Computed values

At the PBEsol level, LiTi2N3 (space group Immm) shows a unit cell volume of 109.4 Å³ and a number of formula units Z of 2.
According to r2SCAN, Cs2P3 (space group Fmmm) has a volume of the conventional unit cell of 1453 Å³ and a number of formula units Z of 8.
According to r2SCAN, Zr₅Se₄ (space group I4/m, tetragonal) has a volume of the conventional unit cell (Z = 2) of 400.3 Å³ and a volume per atom of 22.24 Å³.
According to PET-OMat-S (machine-learned potential), MoTi₃ (space group Fm-3m, cubic) has a unit-cell volume (Z = 4) of 262.7 Å³.
According to SevenNet-0 (machine-learned potential), NbTiSr₂O₆ (space group P4/mmm, tetragonal) has a unit cell volume (10 atoms) of 130.2 Å³.
At the r2SCAN level, SnSi2Ge2O9 (space group C2) shows a cell volume V of 335.9 Å³ and a number of atoms in the cell of 28.
At the rev-vdW-DF2 level, Sn2Si3 (space group R3m) shows a unit-cell volume (hexagonal axes) of 784.4 Å³ and a number of formula units Z of 6.
At the r2SCAN+rVV10 level, elpasolite ScNaCs₂Cl₆ shows a volume of the unit cell (40 atoms) of 1127 Å³ and a volume per atom of 28.17 Å³.
At the PBE level, LuH₂Cl (space group P6/mmm, hexagonal) shows a cell volume (4 atoms) of 62.19 Å³.
According to r2SCAN, Au₃Mn (space group I4/mmm, tetragonal) has a unit cell volume of 135.6 Å³ and a number of formula units Z of 2.
According to r2SCAN+U, BiCrSbO6 (space group P42nm) has a cell volume V of 219.8 Å³ and a number of atoms in the cell of 18.
According to PBEsol, Ti₂PbMgO₆ (space group Pmm2, orthorhombic) has a conventional cell volume (10 atoms) of 126.7 Å³.